Ta<sub>5</sub>IrSi<sub>2</sub> in I4/mcm (ISPIN = 1) was studied in DFT-PBE, where its theoretical density equals 14.53 g/cm^3, its E<sub>coh</sub> equals 7.66 eV atom⁻¹ and its electronic density of states at the Fermi level N(E<sub>F</sub>) equals 0.66 per eV per atom.

Within DFT-r2SCAN, elpasolite Rb2KGaF6 in Fm-3m is found to have a theoretical density of 3.84 g/cm^3, a signed distance to the hull of all other phases (positive above) of -17 meV/atom and an E<sub>coh</sub> of 4.09 eV atom⁻¹.

Within DFT-r2SCAN, CsFeVSe<sub>4</sub> in I-4 is found to have a theoretical density of 4.33 g/cm^3 and an E<sub>coh</sub> of 3.78 eV atom⁻¹.

Within DFT-r2SCAN, Sr<sub>8</sub>Fe<sub>2</sub>O<sub>7</sub>N<sub>2</sub> in C2/m is found to have a theoretical density of 5.17 g/cm^3 and an E<sub>coh</sub> of 5.06 eV atom⁻¹.

NaFe<sub>2</sub>Se<sub>2</sub> in C2/m was studied in DFT-r2SCAN, where its theoretical density equals 4.91 g/cm^3, its E<sub>coh</sub> equals 3.67 eV atom⁻¹ and its electronic density of states at the Fermi level N(E<sub>F</sub>) equals 0.168 per eV per atom.

Cs<sub>3</sub>Mn<sub>2</sub>Fe<sub>4</sub>As<sub>6</sub> in Immm was studied in DFT-r2SCAN, where its theoretical density equals 5.19 g/cm^3, its E<sub>coh</sub> equals 3.44 eV atom⁻¹ and its electronic density of states at the Fermi level N(E<sub>F</sub>) equals 0.318 per eV per atom.

Bi<sub>2</sub>MgTiO<sub>6</sub> in Cm was studied in vdW-DF3-opt2, where its theoretical density equals 7.08 g/cm^3 and its signed distance to the hull of all other phases (positive above) equals 27 meV/atom.

Sr<sub>2</sub>MnO<sub>3</sub>F in P4/nmm was studied in r2SCAN+U+rVV10, where its theoretical density equals 5.17 g/cm^3.